First-principles data

| Compound | Symmetry | Case | Method | Result | measured |
|---|---|---|---|---|---|
| ThCr2Si2-type LuIr2Si2 | I4/mmm | - | GGA-PBE | volume 16.3 Å³/atom | - |
| Br1 Cl1 O7 Si4 | C2/m | - | r²SCAN | density 1.88 g/cm³; energy above competing phases 32 meV/atom; cohesive energy 5.80 eV/atom | - |
| soda niter (NaNO3) | - | at 2.5 GPa | LDA | mean electron effective mass 2.62 m_e | - |
| hexagonal Na3Sb | P63/mmc | +2% equibiaxial strain in (0001) | r²SCAN | lattice constant a 5.426 Å; lattice constant c 9.449 Å; density 2.629 g/cm³; mean distance to the nearest neighbour 3.138 Å; shortest distance from Sb to its first shell of neighbours 3.133 Å; longest distance from Sb to its first shell of neighbours 3.509 Å | unstrained Na3Sb (Na3As type, P63/mmc): density 2.67 g/cm³; unstrained Na3Sb (α, hexagonal, P63/mmc): a = 5.36, c = 9.5 Å |
| O5 Si2 Sr1 | Pmn21 | - | r²SCAN | density 3.34 g/cm³; cohesive energy 6.32 eV/atom | - |
| Cs2LiScBr6 | Fm-3m | - | PET-OMAD, quasi-harmonic to first order (on a structure that the potential relaxed and DFT didn't) | mean linear thermal expansion at 300 K by a learned potential 42.3 10⁻⁶/K; mean Grüneisen parameter at 300 K by a learned potential 1.90; thermal expansion along a at 300 K by a learned potential 42.3 10⁻⁶/K; thermal expansion along b at 300 K by a learned potential 42.3 10⁻⁶/K; thermal expansion along c at 300 K by a learned potential 42.3 10⁻⁶/K | - |
| Ac1 C2 Cs1 O6 | C2/c | - | r²SCAN | density 5.03 g/cm³; energy above competing phases 15 meV/atom; cohesive energy 5.96 eV/atom | - |
| KRuSe2 | C2/c | - | r2SCAN linear response, Monte Carlo | Néel temperature by linear response 235 K | - |